Calculated properties

Task: estimate the MVS result for HfCuF6 (P-3, no. 147) (remark: another spin order may be lower).
Answer: total magnetic moment 1.00 μB per formula unit